crystal	symmetry	theory	result
TaNbMo2	C2/m	r2SCAN	cell volume 133.4 Å³; number of formula units Z 2
monoclinic HfW$_2$N$_3$	P2/m	PBEsol	cell volume 126.3 Å³; number of formula units Z 2
triclinic PtSnO$_3$(CO$_3$)	P1	r2SCAN+rVV10	volume of the unit cell 202.9 Å³; number of atoms in the cell 18
monoclinic CI$_3$F$_3$Sn	C2/m	r2SCAN+D3(BJ)	unit cell volume 997.2 Å³; number of formula units Z 4
tetragonal niobium oxide phosphate (NbO(PO$_4$))	P4/n	r2SCAN+rVV10	unit cell volume (Z = 2) 165.1 Å³
Sr3La2PuN6	C2/m	r2SCAN	conventional cell volume 423.6 Å³; number of formula units Z 2; volume per atom 17.65 Å³
NbCo5	F-43m	r2SCAN	unit-cell volume (24 atoms) 287.8 Å³
cubic Cs$_4$SrPb$_3$F$_{12}$	Im-3m	r2SCAN	cell volume 894.4 Å³; number of formula units Z 2
monoclinic Ag$_2$SiS$_3$	Cc	r2SCAN	volume of the unit cell (Z = 4) 508.6 Å³
Bi9Se4S2	P-1	PBEsol	unit cell volume 426.6 Å³; number of atoms in the cell 15
monoclinic LiMgBr$_3$	C2/m	r2SCAN+rVV10	volume of the unit cell (20 atoms) 484.0 Å³
tetragonal CaInN	P4/nmm	PBEsol	conventional cell volume 107.1 Å³; number of atoms in the cell 6
hexagonal Sc$_5$Sb$_3$S	P6$_3$/mcm	r2SCAN	conventional cell volume (Z = 2) 383.2 Å³; volume per atom 21.29 Å³
tetragonal AlGaAs$_2$	P4/mmm	GFN1-xTB (tight binding)	unit-cell volume 71.77 Å³; number of formula units Z 1
Ca2Li8As3P	Pm	PBEsol	conventional cell volume 243.9 Å³; number of atoms in the cell 14
Ca2Ir4GeSi3	P-4m2	r2SCAN	unit cell volume (10 atoms) 170.0 Å³; volume per atom 17.00 Å³
tetragonal K$_2$IrBr$_5$	P4/mmm	MACE-MPA-0 (machine-learned potential)	volume of the conventional unit cell (Z = 1) 282.0 Å³
trigonal WRu$_5$N$_3$	P3m1	HSE06	unit cell volume 99.31 Å³; number of atoms in the cell 9; volume per atom 11.03 Å³
tetragonal Nb$_3$B$_2$	P4/mbm	r2SCAN	unit cell volume (Z = 2) 126.7 Å³; volume per atom 12.67 Å³
monoclinic calcium pyroantimonate (Ca$_2$Sb$_2$O$_7$)	P2$_1$	r2SCAN	volume of the unit cell 564.8 Å³; number of formula units Z 4
orthorhombic SrZn$_2$O$_3$	Immm	r2SCAN+rVV10	volume of the conventional unit cell (12 atoms) 146.0 Å³; volume per atom 12.17 Å³
trigonal In$_2$AuSb$_3$	P-3m1	PBE	unit-cell volume (6 atoms) 165.4 Å³
monoclinic Ca$_3$In$_2$O$_6$	C2	r2SCAN	unit cell volume 308.4 Å³; number of formula units Z 2; volume per atom 14.02 Å³
BaSrAuBi	F-43m	r2SCAN+rVV10	unit cell volume (Z = 4) 532.3 Å³
triclinic GaPOSeS$_2$	P1	MACE-MPA-0 (machine-learned potential)	volume of the unit cell 139.2 Å³; number of formula units Z 1; volume per atom 23.21 Å³
hexagonal zirconium disulphide (ZrS$_2$)	P6$_3$mc	r2SCAN+D3(BJ)	unit cell volume 137.8 Å³; number of atoms in the cell 6; volume per atom 22.97 Å³
tetragonal Mg$_2$Cu	P4/mmm	vdW-DF2	cell volume V (3 atoms) 63.45 Å³; volume per atom 21.15 Å³
Mn4Rh3Pt	I4/mmm	r2SCAN	unit cell volume (16 atoms) 223.0 Å³
orthorhombic CdZn$_3$Se$_3$Te	Pmm2	r2SCAN-L	cell volume V 206.8 Å³; number of formula units Z 1
rhombohedral ZrRuN$_2$	R-3m	MACE-MPA-0 (machine-learned potential)	conventional cell volume (hexagonal axes) 130.6 Å³; number of atoms in the cell 12
LHO pyrochlore	-	PBE	unit cell volume 1271 Å³; number of formula units Z 8
triclinic ordered La$_4$Si$_{0.5}$Ge$_{0.5}$P$_2$Se	P-1	PBEsol	volume of the unit cell 440.2 Å³; number of atoms in the cell 16